Simulation summary

crystal; space group; functional; reflectance dip wavelength [nm]; minimum reflectance of the dip [%]
LaPt3P; I4mm; r²SCAN; 570; 35
SrNi2Pt; R-3m; r²SCAN; 540; 48
AlCrO4; Cmmm; r2SCAN+U; 530; 10
Sc4Ru3Ag; R-3m; r²SCAN; 410; 38
SrMgAgGa2; Imm2; r²SCAN; 650; 49
ScPd5Al4; P4/mmm; r²SCAN; 420; 27
SrHfP2; R3m; r²SCAN; 450; 27
Y3Cu2B2N3; I4/mmm; r²SCAN; 500; 19
SrAgSn2; Cmcm; r²SCAN; 550; 45
HfIrZn; Cmcm; r²SCAN; 410; 39
Ru2AlGe; P4/mmm; r²SCAN; 740; 22
Ti3C2; C2/m; r²SCAN; 410; 39
Sc2Pt9Bi; P4/mmm; r²SCAN; 740; 55
Y2CuIn; P4/mmm; r²SCAN; 480; 48
Mg3W2Al18; Fd-3m; r²SCAN; 490; 64
Sc3Ru2Ga; P4/mmm; r²SCAN; 400; 43